First-principles data

zirconium zinc germanide (ZrZn2Ge) (space group I4/mmm) | r2SCAN | DOS at the Fermi level: 0.33 per eV per atom
VFe3Ga intermetallic (space group Cmcm) | r2SCAN | DOS at the Fermi level: 0.60 per eV per atom
NiPdAu2Bi6 intermetallic (space group P21/c) | r2SCAN+rVV10 | DOS at the Fermi level: 0.46 per eV per atom
Hf2FeCo (space group Fm-3m) | r2SCAN | DOS at the Fermi level: 0.43 per eV per atom
Nb2RhAu2 intermetallic (space group Immm) | r2SCAN | DOS at the Fermi level: 0.62 per eV per atom
Ba5Rh2Au intermetallic (space group I4/mcm) | r2SCAN | DOS at the Fermi level: 0.81 per eV per atom
YScAsTe (space group R3m) | r2SCAN+rVV10 | DOS at the Fermi level: 0.53 per eV per atom
Rh2ZnIn intermetallic (space group P4/mmm) | r2SCAN | DOS at the Fermi level: 0.32 per eV per atom
CaCo4Sn12 (space group Im-3) | r2SCAN | DOS at the Fermi level: 0.54 per eV per atom
Ti2GeC (space group R-3m) | r2SCAN | DOS at the Fermi level: 0.54 per eV per atom
potassium calcium iridium oxide (K3CaIrO6) (space group R-3c) | r2SCAN | DOS at the Fermi level: 0.64 per eV per atom
Ag2ZnIn intermetallic (space group P4/mmm) | r2SCAN | DOS at the Fermi level: 0.21 per eV per atom